Calculated properties

V3Se (I-42m) was studied in PBEsol+DMFT, where its Sommerfeld coefficient γ equals 15.184 mJ/(mol K²).

Within PBEsol+DMFT, TaCr2C2N (Amm2) is found to have a Sommerfeld coefficient γ of 4.506 mJ/(mol K²).

Ta3Ni (Pm-3n) was studied in PBEsol+DMFT, where its Sommerfeld coefficient γ equals 8.236 mJ/(mol K²).

CrMo2Co5 (Cmmm) was studied in PBEsol+DMFT, where its Sommerfeld coefficient γ equals 39.448 mJ/(mol K²).

LaNiRuAl2 (P4/nmm) was studied in PBEsol+DMFT, where its Sommerfeld coefficient γ equals 8.690 mJ/(mol K²).

PdNi2InSb (P3m1) was studied in PBEsol+DMFT, where its Sommerfeld coefficient γ equals 7.775 mJ/(mol K²).

1T-VSe2 (+1.6% biaxial strain parallel to (0001)) was studied in PBEsol+DMFT, where its Sommerfeld coefficient γ equals 14.637 mJ/(mol K²).

CoAg2CuIn2 (P3m1) was studied in PBEsol+DMFT, where its Sommerfeld coefficient γ equals 60.84 mJ/(mol K²).

Within PBEsol+DMFT, Cr8Pt (I4/mmm) (constrained to the V8Pt lattice) is found to have a Sommerfeld coefficient γ of 40.140 mJ/(mol K²).

VGe2 (I4/mmm) was studied in PBEsol+DMFT, where its Sommerfeld coefficient γ equals 3.660 mJ/(mol K²).

Within PBEsol+DMFT, Ba2CoAuN (P4/mmm) (+1% biaxial strain parallel to (001)) is found to have a Sommerfeld coefficient γ of 36.470 mJ/(mol K²).

Within PBEsol+DMFT, ZrRu2SiGe (I4mm) is found to have a Sommerfeld coefficient γ of 4.390 mJ/(mol K²).

MnCoAs4 (P2/m) was studied in PBEsol+DMFT, where its Sommerfeld coefficient γ equals 20.796 mJ/(mol K²).

Within PBEsol+DMFT, HfNbC (Pmn21) is found to have a Sommerfeld coefficient γ of 2.844 mJ/(mol K²).

Within PBEsol+DMFT, ZrV2N3 (R32) is found to have a Sommerfeld coefficient γ of 10.746 mJ/(mol K²).

Within PBEsol+DMFT, CuAl2-type FeGe2 (-0.75% uniaxial strain parallel to [001]) is found to have a Sommerfeld coefficient γ of 33.03 mJ/(mol K²).

Ni3Cu4 (R3m) was studied in PBEsol+DMFT, where its Sommerfeld coefficient γ equals 34.342 mJ/(mol K²).

Within PBEsol+DMFT, Ti5S4 (I4/m) is found to have a Sommerfeld coefficient γ of 20.799 mJ/(mol K²).

Y3RhZn2 (P4/mmm) was studied in PBEsol+DMFT, where its Sommerfeld coefficient γ equals 9.354 mJ/(mol K²).

Within PBEsol+DMFT, V3FeCo4 (I4/mmm) (P = 7.5 GPa) is found to have a Sommerfeld coefficient γ of 28.568 mJ/(mol K²).

Ti2ZnAl3 (Cmmm) was studied in PBEsol+DMFT, where its Sommerfeld coefficient γ equals 8.628 mJ/(mol K²).

RuPt2Li (P4/mmm) was studied in PBEsol+DMFT, where its Sommerfeld coefficient γ equals 9.712 mJ/(mol K²).

Within PBEsol+DMFT, YTi3N4 (P63/mmc) is found to have a Sommerfeld coefficient γ of 8.528 mJ/(mol K²).

LuCuCoAs2 (F222) was studied in PBEsol+DMFT, where its Sommerfeld coefficient γ equals 6.705 mJ/(mol K²).

FeZn6 (Fm-3m) (+3% (111) biaxial strain, out-of-plane dimension fixed) was studied in PBEsol+DMFT, where its Sommerfeld coefficient γ equals 15.148 mJ/(mol K²).

Within PBEsol+DMFT, C11b Cr2Al (I4/mmm) (P = 6 GPa) is found to have a Sommerfeld coefficient γ of 9.525 mJ/(mol K²).

La4PdPt3Si4 (C2) was studied in PBEsol+DMFT, where its Sommerfeld coefficient γ equals 19.91 mJ/(mol K²).

Within PBEsol+DMFT, Ir2CoPdSi2 (P3m1) is found to have a Sommerfeld coefficient γ of 26.802 mJ/(mol K²).

Within PBEsol+DMFT, YRh2Si2 (I4/mmm) is found to have a Sommerfeld coefficient γ of 5.865 mJ/(mol K²).

Within PBEsol+DMFT, Nb2C (P-3m1) is found to have a Sommerfeld coefficient γ of 2.919 mJ/(mol K²). When NbC0.5 (alloy, orthorhombic) is measured, the Sommerfeld coefficient is 0.839 mJ/(mol K²).

Sc4RhAu2Ga (R-3m) (P = 6 GPa) was studied in PBEsol+DMFT, where its Sommerfeld coefficient γ equals 11.928 mJ/(mol K²).

Within PBEsol+DMFT, NiPt3Se4 (Fmmm) is found to have a Sommerfeld coefficient γ of 19.128 mJ/(mol K²).